First-principles data

[HSE06 + SOC] Y3In3HfSe8 (R-3m): intrinsic Seebeck coefficient at 300 K = 417 uV/K, intrinsic Seebeck coefficient at 600 K = 231 uV/K, intrinsic Seebeck coefficient at 900 K = 172 uV/K
[GGA-PBEsol] ScCd2 (P6/mmm): lowest zone-center optical phonon frequency (negative if imaginary) = 61.50 cm-1
[r²SCAN+rVV10] C20H20Br2CuN4O4 (P-1): n(C 2p) per atom summed over filled states = 2.7, mean energy of the filled carbon 2p states measured from the valence band edge = -5.81 eV, n(O 2p) per atom summed over filled states = 4.7, mean energy of the filled oxygen 2p states measured from the valence band edge = -3.88 eV, n(Br 4p) per atom summed over filled states = 5.6, mean energy of the filled bromine 4p states measured from the valence band edge = -1.38 eV
[GGA-PBEsol] Zn6S3Se2Te (P3m1), -0.75% biaxial strain in the (0001) plane: lowest zone-center optical phonon frequency (negative if imaginary) = 30.53 cm-1
[r²SCAN] K2Li(NH2)3 (P4_2/m): rms displacement of H along c at 298 K = 0.256 angstrom, 298 K rms displacement ⟨u_⊥c²⟩^(1/2) of hydrogen atoms = 0.246 angstrom
[r²SCAN + SOC] Mn2FeRu (I4/mmm): orbital magnetic moment of iron with spins along the a axis = 0.057 μB
[r²SCAN] SrIrAs (P213), 193Ir Mössbauer spectrum: iridium isomer shift referenced to metallic iridium = 0.60 mm/s
[r²SCAN] PdSiS3 (C2/m), Fe_Pd defect, 1 in every 6 substituted: total spin magnetic moment of the cell = 4 μB, largest local magnetic moment (spin contribution) = 3.458 μB